Calculated properties

| compound | space group | theory | remark | result |
|---|---|---|---|---|
| Tl3TmU5O18 | P-1 | r2SCAN meta-GGA | - | volume of the conventional unit cell (27 atoms) 457.1 Å³; volume per atom 16.93 Å³ |
| monoclinic Mg3YScCo2 | #12 | r2SCAN+rVV10 | - | unit cell volume 563.3 Å³; number of formula units Z 4 |
| tetragonal ScCo2NiB | #123 | r2SCAN meta-GGA | - | conventional cell volume (5 atoms) 58.25 Å³ |
| monoclinic ZrSn2Se3Te3 | #8 | rVV10 | - | conventional cell volume (18 atoms) 531.4 Å³ |
| orthorhombic Zn2GeSiN4 | #31 | HSE06 hybrid DFT | - | conventional cell volume (16 atoms) 172.5 Å³ |
| orthorhombic CrIr | #51 | r2SCAN meta-GGA | - | unit-cell volume 51.30 Å³; number of formula units Z 2 |
| MgHf3C | Pm-3m | DFT (PBEsol) | doubtful: two programs disagree under PBEsol | conventional cell volume 91.13 Å³; number of formula units Z 1 |
| MgV2O6 | C2/m | HSE06 hybrid DFT | - | unit cell volume (18 atoms) 238.3 Å³; volume per atom 13.24 Å³ |
| orthorhombic LaYNi4In2 | #25 | r2SCAN meta-GGA | - | volume of the unit cell (8 atoms) 147.7 Å³ |
| orthorhombic PbCuAsS3 | #31 | rev-vdW-DF2 | - | unit-cell volume (24 atoms) 542.9 Å³ |
| rhombohedral Hf7ZrV6Fe6W4 | #160 | MACE-MPA-0 (machine-learned potential) | - | unit-cell volume (hexagonal axes, 72 atoms) 1163 Å³ |
| monoclinic BaCaAu2AsP | #12 | HSE06 hybrid DFT | - | volume of the unit cell 575.2 Å³; number of formula units Z 4; volume per atom 23.97 Å³ |
| orthorhombic SrIrO3 | #63 | HSE06 hybrid DFT | - | volume of the unit cell 244.0 Å³; number of atoms in the cell 20; volume per atom 12.20 Å³ |
| monoclinic Ba3Al10TiO20 | #12 | r2SCAN meta-GGA | - | unit cell volume 842.5 Å³; number of formula units Z 2 |
| orthorhombic CdSn2ZnO4 | #44 | rev-vdW-DF2 | - | unit cell volume 273.6 Å³; number of atoms in the cell 16 |
| orthorhombic TiO2 | #59 | r2SCAN meta-GGA | - | volume of the conventional unit cell 68.62 Å³; number of formula units Z 2 |